| Formula | Space group | Theory | Result |
|---|---|---|---|
| Ag2HgSiTeS3 | No. 8 | r2SCAN+rVV10 | conventional cell volume 379.8 Å³; number of atoms in the cell 16 |
| NiAgAl2 | No. 160 | PBE | conventional cell volume (hexagonal axes) 181.0 Å³; number of atoms in the cell 12 |
| LiMoSiO4 | No. 63 | r2SCAN+U | conventional cell volume (Z = 4) 293.4 Å³ |
| CsRbBr4 | No. 12 | r2SCAN | cell volume 1062 Å³; number of formula units Z 4 |
| hexagonal VB2 | - | HSE12s | volume of the unit cell 22.63 Å³; number of formula units Z 1 |
| MgB3N3Se | P-3 | r2SCAN | conventional cell volume 228.3 Å³; number of atoms in the cell 16 |
| SrAu3Al2 | No. 191 | PBEsol | unit-cell volume 119.9 Å³; number of formula units Z 1; volume per atom 19.98 Å³ |
| Y2IrPdC | No. 123 | r2SCAN+SOC | unit cell volume 94.22 Å³; number of formula units Z 1 |